B2 CoSi, +1.6% uniaxial strain along [001], other dimensions held by PBEsol+DMFT -> electronic heat capacity coefficient γ 7.254 mJ/(mol K²) [lab value: unstrained CoSi (P213): Sommerfeld coefficient 1.3 mJ/(mol K²)]
orthorhombic VCrW6 [Pmmm, orthorhombic], 1 + 1 superlattice by PBEsol+DMFT -> electronic heat capacity coefficient γ 9.864 mJ/(mol K²)
tetragonal Ta4NiCo [I422, tetragonal] by PBEsol+DMFT -> electronic heat capacity coefficient γ 14.652 mJ/(mol K²)
cubic VRhSb [F-43m, cubic], at 5 GPa by PBEsol+DMFT -> electronic heat capacity coefficient γ 25.980 mJ/(mol K²)
tetragonal RhCo8 [I4/mmm, tetragonal] by PBEsol+DMFT -> electronic heat capacity coefficient γ 98.10 mJ/(mol K²)
MnFeCoNi [R3m], +3% biaxial strain in the (0001) plane by PBEsol+DMFT -> electronic heat capacity coefficient γ 49.92 mJ/(mol K²)
monoclinic Co2Ag2Cu3 [Cm, monoclinic] by PBEsol+DMFT -> electronic heat capacity coefficient γ 68.600 mJ/(mol K²)
tetragonal Cr5Ir [P4/mmm, tetragonal], at 8 GPa by PBEsol+DMFT -> electronic heat capacity coefficient γ 18.444 mJ/(mol K²)